Computed values

HfTe2/1L-PbI2 contact by r2SCAN+rVV10 => work of separation without relaxation 0.180 J/m^2, monolayer–substrate separation 3.714 Å, work function Φ of the contact 4.878 eV, VL shift on addition of the two-dimensional layer -0.072 eV
Ga(010)/1L-antimonene contact by r2SCAN+rVV10 (remark: the sheet didn't stay whole) => work of separation without relaxation 1.13 J/m^2, monolayer–substrate separation 2.46 Å, work function Φ of the contact 4.81 eV, VL shift on addition of the two-dimensional layer -0.543 eV
VSe2/1L-TiS3 contact by r2SCAN+rVV10 => work of separation without relaxation 0.306 J/m^2, monolayer–substrate separation 3.38 Å, work function Φ of the contact 5.19 eV, VL shift on addition of the two-dimensional layer 0.0122 eV
Pb(110)/1L-phosphorene contact by r2SCAN+rVV10 => work of separation without relaxation 0.491 J/m^2, monolayer–substrate separation 2.989 Å, work function Φ of the contact 3.810 eV
AuIn2(111)/1L-WSi2N4 contact by r2SCAN+rVV10 => work of separation without relaxation 0.293 J/m^2, monolayer–substrate separation 3.325 Å, work function Φ of the contact 4.122 eV, VL shift on addition of the two-dimensional layer -0.405 eV
Os(10-10)/1L-GeSe contact by r2SCAN+rVV10 (remark: the sheet didn't stay whole) => work of separation without relaxation 3.59 J/m^2, work function Φ of the contact 5.18 eV, VL shift on addition of the two-dimensional layer -0.559 eV
monolayer WSi2N4 on NiTe2 by r2SCAN+rVV10 => work of separation without relaxation 0.286 J/m^2, monolayer–substrate separation 3.555 Å, work function Φ of the contact 4.670 eV, VL shift on addition of the two-dimensional layer -0.234 eV
Ta(100)/1L-WSSe (Se side down) contact by r2SCAN+rVV10 => work of separation without relaxation 1.388 J/m^2, monolayer–substrate separation 2.365 Å, work function Φ of the contact 3.919 eV, VL shift on addition of the two-dimensional layer 0.744 eV